Compound; Space group; Case; Functional; Remark; Result
ZnBeS2; P3m1; -; r²SCAN; -; "averaged Zn self-IFC 138 N/m; averaged Be self-IFC 112 N/m; averaged S self-IFC 173 N/m"
GaV4N3; P6_3/mmc, No. 194; spin-orbit: if heavy; r²SCAN with the coupling to phonons; -; r2SCAN electronic specific heat coefficient γ, including any spin-orbit correction 17.83 mJ/(mol K²)
molybdenum dioxide (MoO2); Pnma, No. 62; (011) surface; r²SCAN; -; surface formation energy 1.49 J m⁻²
NiB/AlP (001); -; -; r²SCAN with HSE06 band edges; this method failed its lab check; "barrier height ΦBn 0.79 eV; barrier height ΦBp 1.47 eV"
VRuAs; F-43m; -; r²SCAN; -; "E_above_hull 0.0 meV atom⁻¹; atomization energy per atom 5.08 eV atom⁻¹; crystal density 7.93 g cm⁻³"
cubic FeRh (110) deposited on cubic CuI (110); -; -; r²SCAN+rVV10; this method failed a lab check: work of separation; interface separation energy 1.22 J m⁻²
lithium titanyl phosphate (LiTiO(PO4)); Pnma, No. 62; -; r²SCAN+rVV10; -; "G 69 GPa; Young's modulus 173 GPa"
MoCr2Si6; C222, No. 21; -; r²SCAN; -; "Cr–Si nearest-neighbor distance 2.44 angstrom; minimum Si–Si interatomic distance 2.44 angstrom; Mo–Si nearest-neighbor distance 2.54 angstrom"
Zn5SeS4; I-4m2, No. 119; native S interstitial (S_i); r²SCAN with HSE06 band edges; -; "zero-phonon energy for electron capture at a centre of charge +1 2.51 eV; dFC (electron capture, initial charge state +1) 0.42 eV; avg. phonon energy (e⁻ capture at q = +1) 34 meV; HR factor S, lower limit (e⁻ capture, charge state +1) 12.6; classical electron capture barrier for charge state +1 2.58 eV; photoluminescence peak energy for radiative recombination of a conduction-band electron with the defect in charge state +1 2.09 eV"
C12H24MgO2; P-1, No. 2; electrons as charge carriers; r²SCAN+SOC; -; "(S²σ/τ)_max at room temperature 8.1 ×10¹⁰ W/(m K² s); (S²σ/τ)_max at T = 600 K 11 ×10¹⁰ W/(m K² s); (S²σ/τ)_max at T = 900 K 12 ×10¹⁰ W/(m K² s)"
CoIrSe6; P-1, No. 2; -; HSE06; -; calculated band-gap energy 0.22 eV
Mn2Rh9Pd; P4/mmm, No. 123; -; r²SCAN; -; "electric field gradient (EFG) Vzz at manganese nuclei -0.63 ×10²¹ V/m²; EFG asymmetry (Mn) 0.00; magnitude of the Mn quadrupole coupling constant 5.02 MHz; highest ν_NQR(Mn) 1.51 MHz; electric field gradient (EFG) Vzz at palladium nuclei -0.03 ×10²¹ V/m²"